r²SCAN predicts that CsRbAgSb (Ama2, orthorhombic) (+3% biaxial strain in the (001) plane) has a largest Ag–ligand distance in the first coordination shell of 2.717 Å and a perpendicular strain ε_⊥ along the (001) normal of -1.229 %.
r²SCAN gives Cs2AgAuTiS4 (C222) (at 2 GPa) a largest Ag–ligand distance in the first coordination shell of 2.534 Å and a dilatation ΔV/V of -5.873 %.